Simulation summary

crystal, symmetry, theory, result
Ba3Sr2Au4, C2/m, r²SCAN, energy above hull 48 meV/atom; cohesive energy 3.29 eV/atom; states at Fermi level 0.64 per eV per atom; unenhanced Sommerfeld coefficient 13.50 mJ/(mol K²); density 6.48 g/cm³; formation energy with spin-orbit coupling -0.679 eV/atom
HfTcRhSn, F-43m, r²SCAN, energy above hull 0.0 meV/atom; cohesive energy 5.98 eV/atom; states at Fermi level 0.04 per eV per atom; unenhanced Sommerfeld coefficient 0.36 mJ/(mol K²); density 12.37 g/cm³; formation energy with spin-orbit coupling -0.649 eV/atom
CaLa3Ru, P1, r²SCAN, energy above hull 40 meV/atom; cohesive energy 4.21 eV/atom; states at Fermi level 0.98 per eV per atom; unenhanced Sommerfeld coefficient 11.50 mJ/(mol K²); density 5.19 g/cm³
Sr2NiRhZn6, Fm-3m, r²SCAN, energy above hull 46 meV/atom; cohesive energy 2.53 eV/atom; states at Fermi level 0.30 per eV per atom; unenhanced Sommerfeld coefficient 7.1 mJ/(mol K²); density 5.82 g/cm³
Sc4PtCu2Al, R-3m, r²SCAN, energy above hull 25 meV/atom; cohesive energy 4.77 eV/atom; states at Fermi level 0.71 per eV per atom; unenhanced Sommerfeld coefficient 13.36 mJ/(mol K²); density 6.17 g/cm³; formation energy with spin-orbit coupling -0.618 eV/atom
Sr6CaMg5, Cmmm, r²SCAN, energy above hull 57 meV/atom; cohesive energy 1.80 eV/atom; states at Fermi level 1.03 per eV per atom; unenhanced Sommerfeld coefficient 29.0 mJ/(mol K²); density 2.45 g/cm³
LiMg3Ag, Cmcm, r²SCAN, energy above hull 0.0 meV/atom; cohesive energy 2.07 eV/atom; states at Fermi level 0.30 per eV per atom; unenhanced Sommerfeld coefficient 3.55 mJ/(mol K²); density 3.26 g/cm³
Mn2AsTe2, R-3m, r²SCAN+rVV10, energy above hull 68 meV/atom; cohesive energy 3.38 eV/atom; states at Fermi level 0.39 per eV per atom; unenhanced Sommerfeld coefficient 4.55 mJ/(mol K²); density 6.38 g/cm³; formation energy with spin-orbit coupling -0.387 eV/atom
Y2GeSe, I4_1/amd, r²SCAN+rVV10, energy above hull 0.0 meV/atom; cohesive energy 5.53 eV/atom; states at Fermi level 0.12 per eV per atom; unenhanced Sommerfeld coefficient 1.12 mJ/(mol K²); density 5.56 g/cm³
LaY2HfN4, P2/m, r²SCAN, energy above hull 104 meV/atom; cohesive energy 6.48 eV/atom; states at Fermi level 0.16 per eV per atom; unenhanced Sommerfeld coefficient 2.96 mJ/(mol K²); density 7.82 g/cm³; formation energy with spin-orbit coupling -1.769 eV/atom
ScV2Pt9, P4/mmm, r²SCAN, energy above hull 5 meV/atom; cohesive energy 6.09 eV/atom; states at Fermi level 0.87 per eV per atom; unenhanced Sommerfeld coefficient 24.7 mJ/(mol K²); density 17.41 g/cm³; formation energy with spin-orbit coupling -0.699 eV/atom
ScRhGe, P-62m, r²SCAN, energy above hull 0.0 meV/atom; cohesive energy 5.50 eV/atom; states at Fermi level 0.34 per eV per atom; unenhanced Sommerfeld coefficient 2.37 mJ/(mol K²); density 7.44 g/cm³
La2Cu15Ag2, R-3m, r²SCAN, energy above hull 45 meV/atom; cohesive energy 3.86 eV/atom; states at Fermi level 0.53 per eV per atom; unenhanced Sommerfeld coefficient 23.6 mJ/(mol K²); density 8.65 g/cm³
Rh2GeSi, Pmn2_1, r²SCAN, energy above hull 14 meV/atom; cohesive energy 5.55 eV/atom; states at Fermi level 0.38 per eV per atom; unenhanced Sommerfeld coefficient 3.64 mJ/(mol K²); density 8.88 g/cm³
CoIr3Ga4, I4/mmm, r²SCAN, energy above hull 35 meV/atom; cohesive energy 5.07 eV/atom; states at Fermi level 0.25 per eV per atom; unenhanced Sommerfeld coefficient 4.80 mJ/(mol K²); density 14.09 g/cm³; formation energy with spin-orbit coupling -0.367 eV/atom
Y6SbP3S2, C2/m, r²SCAN, energy above hull 42 meV/atom; cohesive energy 5.56 eV/atom; states at Fermi level 0.28 per eV per atom; unenhanced Sommerfeld coefficient 7.9 mJ/(mol K²); density 4.78 g/cm³; formation energy with spin-orbit coupling -1.946 eV/atom